Simulation summary

Cd4Te3S (P-4m2) was studied in r2SCAN+rVV10, where its volume of the unit cell equals 255.6 Å³ and its number of formula units Z equals 1.
CrP (Pnma) was studied in DFT-r2SCAN, where its cell volume V equals 111.6 Å³ and its number of formula units Z equals 4.
Within DFT-r2SCAN, nickeline (NiAs) (P63/mmc) is found to have a conventional cell volume (4 atoms) of 56.32 Å³.
Within SevenNet-0 (machine-learned potential), ScTaC2 (R-3m) is found to have a unit-cell volume (hexagonal axes) of 144.7 Å³, a number of formula units Z of 3 and a volume per atom of 12.06 Å³.
Within DFT-PBEsol, Fe2MnPt3Ni2 (Pmmm) (remark: not the ground state) is found to have a cell volume (Z = 1) of 103.2 Å³.
tetragonal NiMnNa2H6 (P4/mbm) was studied in DFT-r2SCAN, where its unit cell volume (Z = 2) equals 180.6 Å³.
Within vdW-DF2, tetragonal Mg2Rb2H4ClF (I4/mmm) is found to have a volume of the conventional unit cell (20 atoms) of 335.9 Å³.
orthorhombic PdYMgSi2 (F222) was studied in DFT-r2SCAN, where its unit cell volume equals 356.9 Å³, its number of atoms in the cell equals 20 and its volume per atom equals 17.84 Å³.
Within DFT-PBEsol, rhombohedral HgBaTe2 (R-3m) is found to have a cell volume V (hexagonal axes, 12 atoms) of 415.5 Å³ and a volume per atom of 34.62 Å³.
Dy2Zn17 (P63/mmc) was studied in DFT-r2SCAN, where its unit cell volume equals 584.4 Å³ and its number of formula units Z equals 2.
Within PET-OMAD-S (machine-learned potential), trigonal Li3Te2 (P-3m1) is found to have a conventional cell volume of 113.4 Å³, a number of atoms in the cell of 5 and a volume per atom of 22.68 Å³.
Within DFT-PBEsol, tetragonal Co2Ir2ZrHfSc2 (P-4m2) is found to have a volume of the unit cell of 127.4 Å³ and a number of atoms in the cell of 8.
rock-salt InP (Fm-3m) was studied in DFT (LDA), where its unit-cell volume (8 atoms) equals 160.0 Å³.
monoclinic GaZnMgPN4 (Pc) was studied in DFT-r2SCAN, where its unit cell volume equals 172.6 Å³ and its number of formula units Z equals 2.
tetragonal Pd7AsP2 (I4/mmm) was studied in DFT-r2SCAN, where its volume of the conventional unit cell (Z = 2) equals 304.8 Å³ and its volume per atom equals 15.24 Å³.
AuAs (Cmcm) was studied in PET-OMAD-S (machine-learned potential), where its unit-cell volume equals 168.7 Å³ and its number of formula units Z equals 4.